Computed values

Compound	Space group	Case	Method	Density of states within about 0.4 eV of the Fermi level [states/eV per atom]
Zr4GaC3	P63/mmc	-	HISS	0.169
orthorhombic Cu4TeSe5	Pmmn	neutral tellurium vacancy, 40-site supercell	HSE06	0.395